Calculated properties

* MgPd9Zr2 (P4/mmm, no. 123): DFT-r2SCAN mean net atomic charge of Mg from Bader analysis 1.60 e, mean net atomic charge of Zr from Bader analysis 1.81 e, mean net atomic charge of Pd from Bader analysis -0.58 e
* SbSe2 (P-3m1): r²SCAN+rVV10 mean net atomic charge of Sb from Bader analysis 1.09 e, mean net atomic charge of Se from Bader analysis -0.55 e
* HfZr2Ni2AuZn3 (Amm2): DFT-r2SCAN mean net atomic charge of Hf from Bader analysis 1.61 e, mean net atomic charge of Zr from Bader analysis 1.58 e, mean net atomic charge of Ni from Bader analysis -1.36 e, mean net atomic charge of Au from Bader analysis -1.30 e, mean net atomic charge of Zn from Bader analysis -0.25 e
* Ba3PoSe2 (P-3m1, no. 164): r²SCAN+rVV10 mean net atomic charge of Ba from Bader analysis 1.42 e, mean net atomic charge of Po from Bader analysis -1.35 e, mean net atomic charge of Se from Bader analysis -1.45 e
* Hf2Pd9Te (P4/mmm, no. 123): DFT-r2SCAN mean net atomic charge of Hf from Bader analysis 1.85 e, mean net atomic charge of Pd from Bader analysis -0.43 e, mean net atomic charge of Te from Bader analysis 0.12 e
* LaO (I-43m): r²SCAN+rVV10 mean net atomic charge of La from Bader analysis 1.46 e, mean net atomic charge of O from Bader analysis -1.46 e
* B6Nb3V2 (Cmmm, no. 65): DFT-r2SCAN mean net atomic charge of Nb from Bader analysis 1.22 e, mean net atomic charge of V from Bader analysis 1.05 e, mean net atomic charge of B from Bader analysis -0.96 e
* AgPO3 (silver(I) metaphosphate) (P21/c, no. 14): DFT-r2SCAN mean net atomic charge of Ag from Bader analysis 0.73 e, mean net atomic charge of P from Bader analysis 3.85 e, mean net atomic charge of O from Bader analysis -1.53 e